Calculations on CaRhPdGe2 (I-4m2) with r2SCAN yield a modulus of rigidity of 41.8 GPa, an E-modulus of 111 GPa, a negative ratio of transverse to axial strain of 0.32, a calculated density of 7.21 g/cm^3, a B of 104 GPa and an A^U of 0.24.
With r2SCAN+SOC, we obtain for free holes in WO(P2O7) (Pnma) (remark: The holes are so heavy that they may hop rather than move in bands, which the calculation assumes) a 300 K Seebeck coefficient when doped to 1e+18 carriers per cubic centimeter of 699 μV/K, a 300 K Seebeck coefficient when doped to 1e+19 carriers per cubic centimeter of 501 μV/K, a 300 K Seebeck coefficient when doped to 1e+20 carriers per cubic centimeter of 304 μV/K and a 300 K Seebeck coefficient when doped to 1e+21 carriers per cubic centimeter of 120 μV/K.